formula; space group; case; theory; remark; result
tetragonal Ta2Si(101)/trigonal Sm2O2Se(01-11) interface; -; -; r2SCAN+rVV10 with HSE06 band edges; "this method failed a lab check: a barrier's change between two metals on one substrate; 4f levels left out"; "n-type barrier height 1.16 eV; p-type barrier height 1.81 eV"
Al3BC3; P63cm; C on B's site, site 4b at 1/3 2/3 0.26, in the growth that favours it most; r2SCAN with HSE06 band edges; -; formation energy at the VBM for charge state +1 -0.22 eV